Computed values

1. AlGaInAs3 [P3m1]: r2SCAN+D3(BJ) cell volume V 145.7 Å³, number of atoms in the cell 6
2. Rh3Bi2S2 [C2/m]: r²SCAN cell volume V 562.2 Å³, number of atoms in the cell 28
3. GaGeTe [C2/m]: r2SCAN+rVV10 cell volume V (12 atoms) 332.1 Å³
4. Ru2Ga3 [I4/mmm]: r²SCAN cell volume V 137.8 Å³, number of formula units Z 2
5. MnZnS2 [P-4m2]: r²SCAN cell volume V (4 atoms) 81.68 Å³
6. HgHO [C2/m]: vdW-DF2 cell volume V 227.9 Å³, number of formula units Z 4, volume per atom 18.99 Å³
7. tetragonal scheelite VBiO4 [I41/a]: PBEsol cell volume V (Z = 4) 301.8 Å³, volume per atom 12.58 Å³
8. Ba2EuCmO6 [Fm-3m]: r²SCAN cell volume V 671.6 Å³, number of atoms in the cell 40
9. GePb8C [R3m]: r²SCAN cell volume V (hexagonal axes, 30 atoms) 1050 Å³
10. TaW2Mo5 [P4/mmm]: PET-OMat-S (machine-learned potential) cell volume V (Z = 2) 258.3 Å³
11. TlHgI3 [Pnma]: r2SCAN+rVV10 cell volume V (20 atoms) 761.0 Å³
12. Ga2Pt4ZrMg [Amm2]: PBEsol cell volume V (16 atoms) 259.3 Å³
13. MnCuKSe2 [I-4m2]: r2SCAN+rVV10 cell volume V 222.7 Å³, number of formula units Z 2, volume per atom 22.27 Å³
14. Ga2Al3CoSc3 [P-62m]: r2SCAN+rVV10 cell volume V 151.6 Å³, number of atoms in the cell 9, volume per atom 16.85 Å³
15. TiTaCoAl3 [Amm2]: r²SCAN cell volume V (Z = 2) 176.5 Å³
16. Au2Pt3Ti [Cmmm]: PBEsol cell volume V (Z = 2) 186.3 Å³, volume per atom 15.53 Å³
17. TiHfPb2O6 [P4mm]: PBE cell volume V 138.5 Å³, number of atoms in the cell 10
18. Ni2Pd4Cu3Al3 [P3m1]: PBEsol cell volume V 154.6 Å³, number of formula units Z 1
19. TaAg2RbCl8 [P-1]: r2SCAN+rVV10 cell volume V (12 atoms) 305.3 Å³
20. IrTiO4 [I41md]: BLYP cell volume V (Z = 4) 269.0 Å³
21. GaInPSb [Pmm2]: PET-OMAD-S+D3(BJ) (machine-learned potential) cell volume V (4 atoms) 103.7 Å³
22. B3As2Sb [Imm2]: LDA cell volume V 178.9 Å³, number of formula units Z 2
23. V3TaO10 [Pc]: r2SCAN+U cell volume V 299.9 Å³, number of formula units Z 2, volume per atom 10.71 Å³
24. AgKCl2 [P4/mmm]: PBEsol cell volume V 98.01 Å³, number of atoms in the cell 4, volume per atom 24.50 Å³
25. LaAu [Cmcm]: WC cell volume V 210.2 Å³, number of formula units Z 4
26. Fe2Sc3Mg [P4/mmm]: r²SCAN (remark: doubtful: the cells may be in different spin or electronic states, so their differences needn't come from the stated change) cell volume V 106.9 Å³, number of atoms in the cell 6, volume per atom 17.81 Å³
27. TaLaBa2O6 [P21/c]: r²SCAN cell volume V 323.7 Å³, number of atoms in the cell 20
28. InLa2Te [Cmcm]: r2SCAN+D4 cell volume V (16 atoms) 536.5 Å³
29. CrZrHfN3 [I4mm]: MACE-MPA-0 (machine-learned potential) cell volume V 133.4 Å³, number of atoms in the cell 12
30. GaIn5NP4As [R3]: MACE-MPA-0+D3(BJ) (machine-learned potential) cell volume V (hexagonal axes) 830.8 Å³, number of formula units Z 3
31. BaSrRh2Sn2 [P4/nmm]: r²SCAN cell volume V 331.8 Å³, number of atoms in the cell 12
32. Ta2BiYO8 [P2]: r2SCAN+rVV10 cell volume V (Z = 1) 151.8 Å³